DFT results

When Si42N32H26 glass (at.%, 2.024 g/cc) is calculated with r²SCAN+rVV10 (remark: a learned potential made the glass; this method failed its lab check; its conductivities tend to be low), the vibrational thermal conductivity at 100 K in the Allen–Feldman model is 0.297 W/(m·K), the vibrational thermal conductivity at 150 K in the Allen–Feldman model is 0.425 W/(m·K), the vibrational thermal conductivity at 200 K in the Allen–Feldman model is 0.515 W/(m·K), the vibrational thermal conductivity at 250 K in the Allen–Feldman model is 0.579 W/(m·K), the vibrational thermal conductivity at 400 K in the Allen–Feldman model is 0.690 W/(m·K) and the vibrational thermal conductivity at 500 K in the Allen–Feldman model is 0.727 W/(m·K).